At the r2SCAN+rVV10 level, CsAcVS₄ (P2₁/m, monoclinic) shows a formation energy per atom of -1.7 eV atom⁻¹.

According to r2SCAN meta-GGA, CoZnGa₄ (Ibam, orthorhombic) has a formation energy per atom of 0.0 eV atom⁻¹.

According to r2SCAN+SOC, In₂Al₂N₃As (Pm, monoclinic) has a formation energy per atom of -0.5 eV atom⁻¹.

According to DFT-LDA, ZrPtAg (I4mm, tetragonal) has a formation energy per atom of -0.7 eV atom⁻¹.

According to r2SCAN meta-GGA, La₂Hf₂O₇ (P2₁, monoclinic) has a formation energy per atom of -3.8 eV atom⁻¹.

According to r2SCAN+D4, Al2ZrTe4 (P-3m1) has a formation energy per atom of -0.6 eV atom⁻¹.

According to r2SCAN meta-GGA, Fe₄B₃ (Pnma, orthorhombic) has a formation energy per atom of -0.2 eV atom⁻¹.

According to r2SCAN meta-GGA, PbMgYTaO₆ (F-43m, cubic) has a formation energy per atom of -2.8 eV atom⁻¹.

According to r2SCAN+rVV10, C₁₆H₁₅N₂O₃P (P-1, triclinic) has a formation energy per atom of -0.3 eV atom⁻¹.

Experiment gives LaS (Fm-3m) a formation enthalpy of -456 kJ/mol (298 K). According to r2SCAN meta-GGA, rock salt LaS (Fm-3m, cubic) has a formation energy per atom of -2.4 eV atom⁻¹.

At the r2SCAN meta-GGA level, PtCu₃Zn₆ (P2₁/m, monoclinic) shows a formation energy per atom of -0.2 eV atom⁻¹.

At the PET-OMat-S (machine-learned potential) level, PbZn₃SSe₃ (Cm, monoclinic) shows a formation energy per atom of -0.6 eV atom⁻¹.

At the r2SCAN+rVV10 level, PaO₂I (Cmcm, orthorhombic) shows a formation energy per atom of -3.1 eV atom⁻¹.

According to rMS-RPBEl, Sn₂Pb₃STe₄ (C2/m, monoclinic) (remark: doubtful: it includes the strain energy of another functional's geometry) has a formation energy per atom of -0.3 eV atom⁻¹.

According to r2SCAN meta-GGA, Rb₂Ga₄O₇ (P-31m, trigonal) has a formation energy per atom of -2.0 eV atom⁻¹.

At the r2SCAN+rVV10 level, C₇H₆BrNO (P2₁/c, monoclinic) shows a formation energy per atom of 0.0 eV atom⁻¹.

At the optB88-vdW level, GaAl3N3Sb (Cm) (remark: doubtful: it includes the strain energy of another functional's geometry) shows a formation energy per atom of -0.8 eV atom⁻¹.

According to SevenNet-0 (machine-learned potential), Ni2In (Fd-3m) has a formation energy per atom of -0.1 eV atom⁻¹.

At the r2SCAN meta-GGA level, Hf₂MoIn (P4/mmm, tetragonal) shows a formation energy per atom of -0.3 eV atom⁻¹.

According to BLYP, GdAg₂ (I4/mmm, tetragonal) has a formation energy per atom of -0.4 eV atom⁻¹.

At the AM05 level, Ti₄NbV₃Si₄ (I-42m, tetragonal) (remark: doubtful: it includes the strain energy of another functional's geometry) shows a formation energy per atom of -0.7 eV atom⁻¹.

At the r2SCAN meta-GGA level, Cu₉Be₅AuSi₅S₂₀ (I-4, tetragonal) shows a formation energy per atom of -0.7 eV atom⁻¹.

At the r2SCAN meta-GGA level, Fe₃Ir₃Ga₂ (Pmmm, orthorhombic) shows a formation energy per atom of -0.3 eV atom⁻¹.

According to r2SCAN meta-GGA, Y₂RhSbO₇ (Imma, orthorhombic) has a formation energy per atom of -2.6 eV atom⁻¹.